{"compound": "ScAl₃(111) deposited on CaPdF₆(011̄2)", "method": "r2SCAN+rVV10", "shortest interatomic distance across the interface [Å]": 1.70, "potential step due to the interface dipole [eV]": -2.63}